DFT results

tetragonal Ag3AsSe4 (I-42m) / r2SCAN+rVV10 / shortest As–Se bond length: 2.37 Å / shortest Ag–Se bond length: 2.60 Å
hexagonal Sc2Ga (P63/mmc) / DFT-r2SCAN / shortest Sc–Ga bond length: 2.77 Å / shortest Sc–Sc distance: 3.06 Å
cubic Ba3SrMg (Pm-3m) / DFT-r2SCAN / shortest Ba–Mg bond length: 3.90 Å / shortest Ba–Ba distance: 4.13 Å / shortest Ba–Sr bond length: 4.20 Å
triclinic Cs2CoPd3F12 (P-1) / r2SCAN+U / shortest Co–F bond length: 1.95 Å / shortest Pd–F bond length: 1.96 Å / shortest Cs–F bond length: 3.02 Å
cubic CmTc2O8 (Fm-3m) / DFT-r2SCAN / shortest Tc–O bond length: 1.73 Å / minimum Cm–O interatomic distance: 2.42 Å
orthorhombic Cs2Ni3Se4 (Fmmm) / r2SCAN+rVV10 / shortest Ni–Se bond length: 2.32 Å / shortest Cs–Se bond length: 3.58 Å
tetragonal Pt6GaSb (P4/mmm) / DFT-r2SCAN / shortest Pt–Ga bond length: 2.76 Å / shortest Pt–Pt distance: 2.76 Å / shortest Pt–Sb bond length: 2.82 Å
beta-Bi2Ti4O11 / DFT-r2SCAN / shortest Ti–O bond length: 1.80 Å / shortest Bi–O bond length: 2.14 Å
cubic YbIrF6 (Fm-3m) / DFT-r2SCAN / shortest Ir–F bond length: 1.99 Å / shortest Yb–F bond length: 2.15 Å
rhombohedral Cs4RaCl6 (R-3c) / r2SCAN+rVV10 / shortest Ra–Cl bond length: 3.09 Å / shortest Cs–Cl bond length: 3.46 Å
orthorhombic TiRu6Si5 (Cmmm) / DFT-r2SCAN / shortest Ru–Si bond length: 2.50 Å / shortest Ti–Ru bond length: 2.57 Å
Laves phase U2Fe3Ge / DFT-r2SCAN / shortest Fe–Fe distance: 2.52 Å / shortest Fe–Ge bond length: 2.54 Å / shortest U–U distance: 2.68 Å
Sc5IrAu2 (Pbam) / DFT-r2SCAN / shortest Sc–Ir bond length: 2.54 Å / shortest Sc–Au bond length: 2.71 Å
SrHoAgTe3 (P21/m) / r2SCAN+rVV10 / shortest Ag–Te bond length: 2.82 Å / shortest Ho–Te bond length: 3.03 Å / shortest Sr–Te bond length: 3.33 Å
orthorhombic CeAmSe3 (Cmcm) / r2SCAN+rVV10 / shortest Ce–Se bond length: 2.83 Å / shortest Am–Se bond length: 2.92 Å
monoclinic Mo2Rh3Ir3 (Pm) / DFT-r2SCAN / shortest Rh–Ir bond length: 2.68 Å / shortest Mo–Ir bond length: 2.69 Å / shortest Rh–Rh distance: 2.69 Å
C14H30N4O10 (P-1) / r2SCAN+rVV10 / shortest H–O bond length: 0.99 Å / shortest H–N bond length: 1.03 Å / shortest C–H bond length: 1.08 Å / shortest C–O bond length: 1.26 Å / shortest C–C distance: 1.39 Å
orthorhombic Sc6C2O (Pnnm) / DFT-r2SCAN / shortest Sc–O bond length: 2.26 Å / shortest Sc–C bond length: 2.28 Å
tetragonal EuGa4 (I4/mmm) / DFT-r2SCAN / shortest Ga–Ga distance: 2.46 Å / shortest Eu–Ga bond length: 3.33 Å
orthorhombic Y2Rh5Zn5 (Pmmm) / DFT-r2SCAN / shortest Rh–Zn bond length: 2.50 Å / shortest Zn–Zn distance: 2.51 Å / shortest Y–Zn bond length: 2.97 Å
monoclinic MnTeO4 (P21/c) / r2SCAN+U / shortest Te–O bond length: 1.87 Å / shortest Mn–O bond length: 2.15 Å
cubic Cr2Pt6B (Fm-3m) / DFT-r2SCAN / shortest Pt–B bond length: 2.07 Å / shortest Cr–Pt bond length: 2.85 Å
K4CdPu3O12 (Im-3m) / r2SCAN+U / shortest Pu–O bond length: 1.93 Å / shortest Cd–O bond length: 2.31 Å / shortest K–O bond length: 3.00 Å
orthorhombic Zr4IrCu (Cmmm) / DFT-r2SCAN / shortest Zr–Ir bond length: 2.84 Å / shortest Zr–Cu bond length: 2.85 Å